Computed values

compound & symmetry & case & functional & remark & highest zone-center phonon [cm⁻¹] \\
\hline
Mg3PBr3 & Pm & on the lattice of Mg3PCl3 & PBEsol & without LO-TO splitting & 459 \\
C10H8CoN6O4S2 & P-1, No. 2 & - & r²SCAN+rVV10 & without LO-TO splitting & 3226 \\
malayaite (SnCaSiO5) & - & - & r2SCAN & without LO-TO splitting & 958 \\
SnBi2O5 & Pnma, No. 62 & - & r2SCAN & has imaginary modes; without LO-TO splitting & 823 \\